First-principles data

With r²SCAN, we obtain for Fe<sub>2</sub>Co<sub>5</sub>Ni in I4/mmm, no. 139 a plasma energy of 6.90 eV, a √⟨v_F²⟩ of 6.20 ×10⁵ m/s, a product of electrical resistivity ρ and carrier mean free path λ of 8.25 ×10⁻¹⁶ Ω m², a minimum plasma energy ħω_p of 6.85 eV, a maximum plasma frequency of 7.01 eV and an electrical resistivity times electron mean free path (ρ·λ) for transport along the best axis of 7.92 ×10⁻¹⁶ Ω m².

With r²SCAN, we obtain for CuPt<sub>2</sub>AgAl<sub>4</sub> in Cmmm, no. 65 an average volume per atom of 14.5 Å³ per atom.